MACE-MPA-0+D3(BJ) (machine-learned potential) predicts that NaIrTe2 (#194) has a bulk modulus of 45 GPa.
PBEsol+U predicts that SrGeF6 (#166) has a bulk modulus of 62 GPa.